Simulation summary

With r²SCAN, we obtain for LaPdPtSb₂ (P4/nmm, tetragonal) an interband ε2 (0.5 eV) of 58, an interband ε2 (0.75 eV) of 45, an interband ε2 (1 eV) of 25, an interband ε2 (1.25 eV) of 17, an interband ε2 (1.5 eV) of 14 and an interband ε2 (2 eV) of 18.
Calculations on Au₃Nb (P4/mmm, tetragonal) with r²SCAN yield a volume of 17.5 Å³ per atom.